Calculated properties

According to r²SCAN+rVV10, triclinic Sn7InMoMg7Sb16 (P1) has a magnetic moment of 3.00 μB/formula unit. At the r2SCAN meta-GGA level, orthorhombic AlRu2Lu2 (Immm) shows a net magnetic moment of 0.00 μB per formula unit. At the r2SCAN meta-GGA level, EuAl2Si2O8 (P-3c1) shows a magnetic moment per formula unit of 7.00 μB. At the DFT (PBEsol) level, rhombohedral Ti13K12Te26 (R-3) (remark: the magnetic order is undecided) shows a magnetic moment of 11.50 μB/formula unit. According to vdW-DF3-opt2, orthorhombic InAsSe (Pnma) has a net magnetic moment of 0.00 μB per formula unit. According to r²SCAN+U+rVV10, triclinic C20H28CoNa2O26 (P-1) has a magnetic moment of 3.00 μB per formula unit. According to r2SCAN meta-GGA, tetragonal Ga2Co2Mn2YGe2 (I4mm) (remark: the magnetic order is undecided) has a net moment of 1.38 μB/formula unit. At the AM05 level, rhombohedral RhZnF6 (R-3) shows a total spin moment of 1.04 μB per formula unit. At the PBE+U level, orthorhombic CrCoCuO4 (Cmcm) (remark: another spin order may be lower) shows a net magnetic moment of 4.00 μB per formula unit. According to DFT (PBE), tetragonal In7Co2La (I4/mmm) (remark: another spin order may be lower) has a total spin moment of 1.0 μB per formula unit. According to r2SCAN meta-GGA, monoclinic Fe5B2 (C2/c) has a magnetic moment of 11.59 μB per formula unit. At the DFT (PBEsol) level, monoclinic Sm2SrS2F4 (C2/m) (remark: 4f moments left out) shows a total spin moment of 0.00 μB per formula unit. At the r2SCAN meta-GGA level, tetragonal AgPrSb2 (P4/nmm) (remark: 4f moments left out) shows a total spin moment per formula unit of 0.00 μB. According to r²SCAN+U+rVV10, monoclinic V3BrCl2F6 (C2/m) has a net moment per formula unit of 0.00 μB. According to r²SCANh, wolframite-type MgWO4 (P2/c) has a total spin moment of 0.00 μB per formula unit. According to HSE06 hybrid DFT, Ag2BaFeV2O8 (P-3m1) (remark: another spin order may be lower) has a net moment of 4.00 μB per formula unit. At the r2SCAN meta-GGA level, Ba8Zn7Pd(CO3)8F16 (P-6) shows a net moment of 0.00 μB/formula unit. According to r2SCAN meta-GGA, C40 MoSi2 has a magnetic moment of 0.00 μB per formula unit. According to DFT-LDA, orthorhombic Al2NiMn (Cmmm) (remark: another spin order may be lower) has a total magnetic moment per formula unit of 2.03 μB. According to DFT (PBEsol), orthorhombic ReZrN2 (Pnma) has a net magnetic moment of 0.00 μB/formula unit. According to r²SCAN+rVV10, Cs2PbS3 (Cmcm) has a magnetic moment of 0.00 μB per formula unit. At the DFT (PBEsol) level, monoclinic Zr2S3 (C2/m) shows a magnetic moment of 0.00 μB per formula unit. At the PBEsol+SOC level, tetragonal RuCs2ClBr5 (I4mm) (remark: other calculations of this phase find no net moment) shows a net moment of 1.96 μB/formula unit. According to r2SCAN meta-GGA, tetragonal Sn4RhCs (I4/mcm) has a magnetic moment of 0.00 μB/formula unit.